Calculated properties

[DFT-LDA] Cs2CaCl2I2 in I4/mmm, tetragonal (remark: doubtful: it includes the strain energy of another functional's geometry): ΔE_f = -2.2 eV per atom
[r2SCAN meta-GGA] iron platinum silicide Fe2Pt4Si in P4/mmm, tetragonal: ΔE_f = -0.5 eV per atom
[r2SCAN+rVV10] P3N5 in Cmc2_1, orthorhombic, no spin: ΔE_f = -0.3 eV per atom; vs experimental value: P3N5 (phase not stated): formation enthalpy = -71.4 kcal/mol (relative to white phosphorus)
[r2SCAN meta-GGA] praseodymium scandium niobium oxide Pr7ScNb8O32 in C2, monoclinic: ΔE_f = -3.4 eV per atom
[r2SCAN+U] wolframite-type MnMoO4 in P2/c: ΔE_f = -2.1 eV per atom; vs experimental value: MnMoO4 (C2/m): formation enthalpy = -284.8 kcal/mol (298 K, solution calorimetry)
[DFT (PBEsol)] Ti2PtIn in P4/mmm: ΔE_f = -0.5 eV per atom
[r2SCAN meta-GGA] BaSrCaWO6 in Cm, monoclinic: ΔE_f = -3.1 eV per atom
[SOGGA11] lithium bismuth fluoride Li5BiF8 in C2/m, monoclinic (remark: doubtful: it includes the strain energy of another functional's geometry): ΔE_f = -2.5 eV per atom